{"formula": "Ag2HfS3", "sg": "C2/m", "xc": "HSE06", "calculated min. direct gap [eV]": 2.06, "calculated electronic band gap E_g with SOC included [eV]": 2.05, "calculated direct band gap with SOC [eV]": 2.05}
{"formula": "FeCo4", "sg": "I4/m", "xc": "r2SCAN", "formation enthalpy [eV/atom]": -0.08}
{"formula": "V7Au", "sg": "Pm-3", "xc": "r2SCAN", "V–V nearest-neighbor distance [angstrom]": 2.32, "minimum vanadium–gold bond distance d_min [angstrom]": 2.70}
{"formula": "Ag3NbSe2Te2", "sg": "Cmm2", "xc": "evGW0@r2SCAN", "calculated VBM–CBM gap [eV]": 2.21}
{"formula": "Nb2O2(Se2O5)(SeO3)2", "sg": "Pc", "case": "F_O defect, site 2a at 0.59 0.1 0.33", "xc": "r2SCAN with HSE06 band edges", "ε(1+/1-) − E_v [eV]": 2.71, "E_c − ε(1+/1-) [eV]": 1.01}
{"formula": "CaLa2MgIr", "sg": "P4/mmm", "xc": "r2SCAN", "principal component of the electric field gradient at the calcium site [×10²¹ V/m²]": -1.25, "asymmetry parameter of the electric field gradient at Ca": 0.00, "abs(C_Q) for Ca [MHz]": 1.24, "Ca NQR frequency ν_NQR (highest line) [MHz]": 0.265}
{"formula": "BaCu2Al9", "sg": "I4_1/amd", "xc": "r2SCAN", "mean Bader atomic volume of barium [Å3]": 24.7, "mean Bader atomic volume of copper [Å3]": 20.2, "mean Bader atomic volume of aluminum [Å3]": 16.2}
{"formula": "BaRhSi", "sg": "P2_13", "xc": "PBEsol", "electronic density of states near the Fermi level (within about 0.4 eV) [states/eV per atom]": 0.707}
{"formula": "CaMg2Sn2", "sg": "P-3m1", "xc": "r2SCAN+rVV10", "density ρ [g/cm3]": 3.88, "decomposition energy ΔE_d (compound minus competing phases) [meV atom⁻¹]": 166, "cohesive energy [eV/atom]": 2.87, "DOS at the Fermi level [per eV per atom]": 0.46}
{"formula": "Sc6ZrIn", "sg": "P4/mmm", "xc": "r2SCAN", "formation enthalpy [eV/atom]": -0.14}
{"formula": "Ca5Pt2Ag", "sg": "I4/mcm", "xc": "r2SCAN", "unscreened plasma energy of the conduction electrons [eV]": 2.90, "lowest-energy plasmon [eV]": 9.76, "−Re(ε)/Im(ε) at a wavelength of 633 nm": 0.68, "percentage of solar radiation absorbed by an opaque slab [%]": 40, "luminous transmittance T_lum for a 10 nm thin film [%]": 43, "spectral width of the hyperbolic regime [eV]": 0.00}
{"formula": "Mg2Cd3TeS4", "sg": "I-4m2", "case": "Ho on Cd's site, site 2a at 0 0 0, in the growth that favours it most", "xc": "r2SCAN+rVV10 with HSE06 band edges", "energy of formation for net charge +1 with the electron chemical potential at the VBM [eV]": 0.14, "energy of formation for net charge 0 with the electron chemical potential at the VBM [eV]": 1.88}
{"formula": "TmRuSi", "sg": "Pnma", "xc": "r2SCAN", "root-mean-square displacement of Tm along one axis at 298 K [angstrom]": 0.074, "root-mean-square displacement of Ru along one axis at 298 K [angstrom]": 0.067, "root-mean-square displacement of Si along one axis at 298 K [angstrom]": 0.073}
{"formula": "CaY3Rh4", "sg": "P4/mmm", "xc": "r2SCAN", "elastic constant C11 [GPa]": 158, "elastic constant C12 [GPa]": 83.1, "elastic constant C13 [GPa]": 77.3, "elastic constant C33 [GPa]": 160, "elastic constant C44 [GPa]": 37.3, "elastic constant C66 [GPa]": 43.2}
{"formula": "Sr2LaGaO5", "sg": "Fmmm", "case": "negative charge carriers (e⁻)", "xc": "r2SCAN with spin–orbit coupling", "600 K Seebeck coefficient when doped to 1e+18 carriers per cubic centimeter [uV/K]": -712, "600 K Seebeck coefficient when doped to 1e+19 carriers per cubic centimeter [uV/K]": -514, "600 K Seebeck coefficient when doped to 1e+20 carriers per cubic centimeter [uV/K]": -318, "600 K Seebeck coefficient when doped to 1e+21 carriers per cubic centimeter [uV/K]": -127}
{"formula": "β-Si3N4", "sg": "P63/m", "case": "B on Si's site next to Ti on Si's site", "xc": "HSE06", "complex binding energy (energy cost of separating the pair) for (B_Si–Ti_Si)[0] from B_Si[0] + Ti_Si[0] [eV]": 0.20, "complex binding energy (energy cost of separating the pair) for (B_Si–Ti_Si)[1-] from B_Si[1-] + Ti_Si[0] [eV]": 0.22, "complex binding energy (energy cost of separating the pair) for (B_Si–Ti_Si)[2-] from B_Si[1-] + Ti_Si[1-] [eV]": -0.27}